DFT-r2SCAN gives BaCaAg₄Sn₄ (space group Cmmm) a conventional cell volume (20 atoms) of 517.5 Å³.